Simulation summary

crystal	space group	theory	remark	result
trigonal BiPdSbO6	P312, No. 149	DFT-r2SCAN	signs depend on the cell's orientation	electronic term of the EO tensor element r22 -2.00 pm/V; electronic term of the EO tensor element r41 0.00 pm/V
half-Heusler VRuSb	-	DFT-r2SCAN	signs depend on the cell's orientation	electronic term of the EO tensor element r41 -0.30 pm/V